Computed values

YNbO4 (yttrium orthoniobate) (C2/m), V(O), site 4i at 0.13 0 0.97 | r2SCAN with HSE06 band edges (remark: further charges may be stable; By its imaginary polar vibration the perfect crystal would distort at 0 K, and these numbers are for the undistorted form) | double donor level (2+/+) above Ev 4.05 eV | donor level (+/0) above Ev 4.07 eV
mullite-type Al4Bi2O9, Fe(Al), site 4e at 0 0 0.26 | HSE06 | donor level (+/0) above Ev 0.60 eV | donor level (+/0) below Ec 3.49 eV | acceptor level (0/−) above Ev 3.33 eV | acceptor level (0/−) below Ec 0.77 eV
K2TiO3 (potassium metatitanate) (Cmcm), H(i) | r2SCAN with HSE06 band edges | transition level (+/−) above Ev 3.76 eV | transition level (+/−) below Ec 1.43 eV
Cu2MgSnSe4 (I-4), Mg vacancy | r2SCAN with HSE06 band edges (remark: further charges may be stable) | acceptor level (0/−) above Ev 0.22 eV | acceptor level (0/−) below Ec 0.75 eV | double acceptor level (−/2−) above Ev 0.29 eV | double acceptor level (−/2−) below Ec 0.68 eV
SnBi12O20 (I23), V(O), site 8c at 0.19 0.19 0.19 | HSE06 (remark: further charges may be stable) | transition level (2+/0) above Ev 2.50 eV | transition level (2+/0) below Ec 1.01 eV
Ga2Te3 (gallium sesquitelluride) (Cc), Sm(Ga), site 4a at 0 0.09 0 | r2SCAN+rVV10 with HSE06 band edges (remark: 4f levels left out) | transition level (0/2−) above Ev 1.21 eV | transition level (0/2−) below Ec 0.14 eV
tetragonal LaOF (P4/nmm), Co on La's site | DD-RSH-CAM (remark: further charges may be stable) | transition level (2−/4−) above Ev 7.45 eV | transition level (2−/4−) below Ec 0.60 eV
Sr6CaHf(BO3)6 (R-3), O vacancy, site 18f at 0.01 0.26 0.19 | HSE06 | transition level (2+/0) above Ev 3.96 eV | transition level (2+/0) below Ec 2.50 eV | acceptor level (0/−) above Ev 5.94 eV | acceptor level (0/−) below Ec 0.52 eV | double acceptor level (−/2−) above Ev 6.26 eV | double acceptor level (−/2−) below Ec 0.20 eV